Simulation summary

| Crystal | Symmetry | System | Method | Result |
|---|---|---|---|---|
| HfMo2O8 | P-31c | Nb on Mo's site | r²SCAN+rVV10 with HSE06 band edges | zero-phonon line for electron capture in charge state 0 3.31 eV; Franck–Condon shift for electron capture at charge 0 1.20 eV; average phonon energy for electron capture in charge state 0 76 meV; lower bound on the HR factor for electron capture at charge 0 15.7; classical NMP barrier (e⁻ capture, initial charge state 0) 0.93 eV; vertical emission energy for radiative electron capture by the 0 state 2.11 eV |
| Mg3TeO6 | R-3 | manganese-for-magnesium substitution | r²SCAN with HSE06 band edges | E_ZPL (hole capture, initial charge 0) 2.66 eV; structural relaxation energy after a defect of charge 0 captures a hole 1.31 eV; average phonon energy for hole capture in charge state 0 59 meV; HR factor S, lower limit (h⁺ capture, charge state 0) 22.3; classical barrier height Eb for nonradiative h⁺ capture at q = 0 0.35 eV; peak emission energy Eem for hole capture at charge 0 (if radiative) 1.35 eV |